We ran r2SCAN+rVV10 with HSE06 band edges on a film of ZrB2(0001) (P6/mmm) on AlAsO4(0001) (P3121) (remark: this method failed a lab check: a barrier's change between two metals on one substrate) and found that its electron barrier is 1.40 eV and its hole barrier is 4.83 eV. When a film of Ni3Sn4(100) (C2/m) on SnWO4(100) (Pnna) is calculated with r2SCAN+rVV10 with HSE06 band edges (remark: this method failed a lab check: a barrier's change between two metals on one substrate), the electron barrier is 0.17 eV and the hole barrier is 1.60 eV. We ran r2SCAN+rVV10 with HSE06 band edges on a film of Ir2Si(010) (Pnma) on ZnS(110) (F-43m) (remark: this method failed a lab check: a barrier's change between two metals on one substrate) and found that its electron barrier is 1.80 eV and its hole barrier is 1.60 eV. We ran r2SCAN+rVV10 with HSE06 band edges on the TiO2-terminated cubic perovskite-structured SrTiO3(001)/Mo(110) interface and found that its electron barrier is 0.18 eV. We ran r2SCAN+rVV10 with HSE06 band edges on a film of Ir(110) (Fm-3m) on C(111) (Fd-3m), fit 4 (remark: this method failed a lab check: a barrier's change between two metals on one substrate) and found that its electron barrier is 4.28 eV and its hole barrier is 1.03 eV. When ErPt2 on 3C-SiC(110) is calculated with r2SCAN with HSE06 band edges (remark: this method failed its lab check; 4f levels left out), the electron barrier is 0.58 eV and the hole barrier is 1.64 eV. When Im-3m Fe(100) on Pm-3m SrTiO3(100) is calculated with r2SCAN+rVV10 with HSE06 band edges (remark: this method failed a lab check: a barrier's change between two metals on one substrate), the electron barrier is 0.762 eV and the hole barrier is 2.57 eV. When a Be4B/Ge(110) stack is calculated with r2SCAN with HSE06 band edges (remark: this method failed its lab check), the electron barrier is 0.30 eV and the hole barrier is 0.36 eV. When a Lu3Si5/Si(100) stack, with Mo segregation is calculated with r2SCAN with HSE06 band edges (remark: this method failed its lab check), the electron barrier is 0.14 eV and the hole barrier is 0.98 eV. When a Hf5Si3/GaN(10-10) stack is calculated with r2SCAN with HSE06 band edges (remark: this method failed its lab check), the electron barrier is 0.87 eV and the hole barrier is 2.29 eV. When a CoSi/Si(100) stack, with Ga segregation is calculated with r2SCAN with HSE06 band edges (remark: this method failed its lab check), the electron barrier is 0.68 eV and the hole barrier is 0.44 eV. When monolayer PtSe2 on Sb(01-12) is calculated with r2SCAN+rVV10 with HSE06 band edges (remark: this method failed a lab check: a barrier's change between two contacts, against spectra), the electron barrier is 0.626 eV and the hole barrier is 1.116 eV. When a film of TiAl(110) (P4/mmm) on Sr2Ta2O7(010) (Cmcm) is calculated with r2SCAN+rVV10 with HSE06 band edges (remark: this method failed a lab check: a barrier's change between two metals on one substrate), the electron barrier is -0.00846 eV and the hole barrier is 4.37 eV. We ran r2SCAN+rVV10 with HSE06 band edges on a film of Zr2Ni(101) (I4/mcm) on PtS2(0001) (P-3m1) (remark: this method failed a lab check: a barrier's change between two metals on one substrate) and found that its electron barrier is 0.992 eV and its hole barrier is 0.208 eV. When the fluorite-structured CaF2(111)/Pd(111) interface is calculated with r2SCAN+rVV10 with HSE06 band edges, the electron barrier is 4.48 eV. When Pm-3m YB6(110) on Aea2 Si2CN4(100) is calculated with r2SCAN+rVV10 with HSE06 band edges (remark: this method failed a lab check: a barrier's change between two metals on one substrate), the electron barrier is 2.97 eV and the hole barrier is 2.80 eV. When the β-YF3-structured YF3(010)/Ag(111) interface is calculated with r2SCAN+rVV10 with HSE06 band edges, the electron barrier is 3.69 eV. When a film of YRh2(100) (Fd-3m) on CaMoO4(001) (I41/a) is calculated with r2SCAN+rVV10 with HSE06 band edges (remark: this method failed a lab check: a barrier's change between two metals on one substrate), the electron barrier is 0.674 eV and the hole barrier is 4.15 eV. We ran r2SCAN+rVV10 with HSE06 band edges on monolayer MoSi2N4 in contact with Ag(111) (remark: this method failed a lab check: a barrier's change between two contacts, against spectra) and found that its electron barrier is 0.088 eV and its hole barrier is 2.289 eV. We ran r2SCAN with HSE06 band edges on a Sm/GaN(000-1) stack (remark: this method failed its lab check; 4f levels left out) and found that its electron barrier is 0.38 eV and its hole barrier is 2.77 eV. We ran r2SCAN+rVV10 with HSE06 band edges on a film of Rh2P(110) (Fm-3m) on YNiSb(110) (F-43m) (remark: this method failed a lab check: a barrier's change between two metals on one substrate) and found that its electron barrier is 0.14 eV and its hole barrier is 0.26 eV. When a film of Rh(100) (Fm-3m) on SrWO4(001) (I41/a) is calculated with r2SCAN+rVV10 with HSE06 band edges (remark: this method failed a lab check: a barrier's change between two metals on one substrate), the electron barrier is 2.00 eV and the hole barrier is 3.95 eV. When Fm-3m Pt(100) on Pm-3m KZnF3(100) is calculated with r2SCAN+rVV10 with HSE06 band edges (remark: this method failed a lab check: a barrier's change between two metals on one substrate), the electron barrier is 3.62 eV and the hole barrier is 2.76 eV. When monolayer ZrS2 in contact with W(110) is calculated with r2SCAN+rVV10 with HSE06 band edges (remark: the sheet didn't stay whole; this method failed a lab check: a barrier's change between two contacts, against spectra), the electron barrier is 0.571 eV and the hole barrier is 1.415 eV. When a film of Er(10-11) (P63/mmc) on CdF2(111) (Fm-3m) is calculated with r2SCAN+rVV10 with HSE06 band edges (remark: this method failed a lab check: a barrier's change between two metals on one substrate; 4f levels left out), the electron barrier is 0.309 eV and the hole barrier is 4.92 eV. We ran r2SCAN+rVV10 with HSE06 band edges on monolayer antimonene in contact with HfTe2 (remark: this method failed a lab check: a barrier's change between two contacts, against spectra) and found that its electron barrier is 1.40 eV and its hole barrier is 0.0681 eV. When a film of MoO2(100) (P42/mnm) on NiSi3P4(102) (I-42m) is calculated with r2SCAN+rVV10 with HSE06 band edges (remark: this method failed a lab check: a barrier's change between two metals on one substrate), the electron barrier is 0.55 eV and the hole barrier is 0.37 eV. We ran r2SCAN with hybrid band edges on a Be2Y2O5/GaN gate stack (remark: a learned potential made the glass; this method failed a lab check: barrier for electrons) and found that its electron barrier is 1.94 eV. When monolayer WS2 on PtTe2 is calculated with r2SCAN+rVV10 with HSE06 band edges (remark: this method failed a lab check: a barrier's change between two contacts, against spectra), the electron barrier is 0.627 eV and the hole barrier is 1.439 eV. We ran r2SCAN+rVV10 with HSE06 band edges on the monoclinic tungsten trioxide-structured WO3(001)/Au(001) interface and found that its electron barrier is 0.422 eV. We ran r2SCAN with HSE06 band edges on an YSi/InAlAs2(001) stack (remark: this method failed a lab check: a barrier's change between two contacts on one III–V crystal; this method failed a lab check: a barrier's change between two nitrides or other such compounds on Si or Ge) and found that its electron barrier is 0.30 eV and its hole barrier is 1.06 eV. We ran r2SCAN meta-GGA on Sb substituting for Ge or Si at the PtSi(110)/Si0.5Ge0.5(111) interface (1.25×10¹⁴ atoms/cm²) (remark: the Fermi level reaches a band edge; a lone dopant may differ; an idealized interface; this method failed its lab check) and found that its electron barrier is 0.60 eV and its hole barrier is -0.01 eV.